We ran HSE06 hybrid DFT on the (As_N + Li_Ga) complex in gallium nitride (remark: As_N–Li_Ga(+4) can rearrange into a lower defect; As_N–Li_Ga(+4) may not be converged; As_N–Li_Ga can rearrange into a lower defect; a lower state of As_N–Li_Ga(+4) may be missing) and found that its binding energy of the complex (E_F at the VBM, energy released on pairing) is 4.20 eV.
When the (Si_Hf + Y_Hf) complex in monoclinic hafnium oxide is calculated with HSE06 hybrid DFT (remark: the host may rearrange around Si_Hf–Y_Hf(+1)), the binding energy of the complex ((Si_Hf–Y_Hf)[+] from Si_Hf[+] + Y_Hf[0], energy released on pairing) is 0.61 eV.
We ran r2SCAN meta-GGA on the (Ca_Zr + Mg_Zr) complex in monoclinic zirconia (No. 14) (remark: the host may rearrange around Ca_Zr–Mg_Zr(-1)) and found that its binding energy of the complex ((Ca_Zr–Mg_Zr)[-] from Ca_Zr[-] + Mg_Zr[0], energy released on pairing) is 1.18 eV.
We ran r2SCAN meta-GGA on the (C_O + Hf_Si) complex in alpha-quartz silica (remark: C_O–Hf_Si(-1) has rearranged away from the named sites) and found that its binding energy of the complex ((C_O–Hf_Si)[-] from C_O[-] + Hf_Si[0], energy released on pairing) is 0.50 eV.
When the (La_Hf + W_Hf) complex in HZO (No. 7) (ordered alloy phase) is calculated with HSE06 hybrid DFT (remark: the host may rearrange around La_Hf(+2)), the binding energy of the complex (Fermi level at the host's own trapped hole's level, energy released on pairing) is -0.05 eV.